r2SCAN+rVV10 with HSE06 band edges gives NdCd(110) (Pm-3m) on an Al2O3(100) (C2/m) substrate (remark: this method failed a lab check: a barrier's change between two metals on one substrate; 4f levels left out) a barrier height Φ_Bn of 1.51 eV and a barrier height Φ_Bp of 5.13 eV.